Simulation summary

Task: estimate the LDA result for SnGeS3 (P2_1/c).
Answer: unit cell volume (Z = 4) 452.0 Å³

Task: estimate the SevenNet-l3i5 (machine-learned potential) result for Bi2RuAlO6 (P4/mmm).
Answer: volume of the conventional unit cell (10 atoms) 117.8 Å³ and volume per atom 11.78 Å³

Task: estimate the GGA-PBEsol result for ordered Ga0.8Al0.2As0.6P0.2Sb0.2 (Cm).
Answer: unit cell volume (20 atoms) 465.0 Å³ and volume per atom 23.25 Å³

Q: What does MACE-MPA-0 (machine-learned potential) give for TiAg3Al8 (C222)?
A: The unit cell volume is 434.4 Å³ and the number of atoms in the cell is 24.

Q: What does GGA-PBEsol give for HgBa2Ca2Pd3O8 (P4/mmm)?
A: The unit-cell volume (Z = 1) is 251.6 Å³ and the volume per atom is 15.73 Å³.

Task: estimate the r²SCAN result for Ti2NiZn3 (P6/mmm).
Answer: unit-cell volume 169.9 Å³, number of atoms in the cell 12 and volume per atom 14.16 Å³

Task: estimate the PET-OMAD-S (machine-learned potential) result for ZrCu2Ga (Fm-3m).
Answer: unit-cell volume 232.6 Å³ and number of formula units Z 4

Q: What does HSE06+D3(BJ) give for C10F22 (P-1)?
A: The unit cell volume is 382.5 Å³ and the number of atoms in the cell is 32.

Task: estimate the PET-OMAD-S (machine-learned potential) result for B3P2N (P3m1).
Answer: unit cell volume 115.4 Å³ and number of atoms in the cell 12

Task: estimate the GGA-PBE result for CeRe4Al2 (Cmmm).
Answer: conventional cell volume 256.8 Å³ and number of atoms in the cell 14

Q: What does PET-MAD-S 1.6 (machine-learned potential) give for LiCdPdSn (F-43m)?
A: The volume of the unit cell is 279.9 Å³, the number of atoms in the cell is 16 and the volume per atom is 17.49 Å³.

Task: estimate the HISS result for La2IrAg (P2_1/m).
Answer: conventional cell volume (Z = 2) 218.6 Å³ and volume per atom 27.33 Å³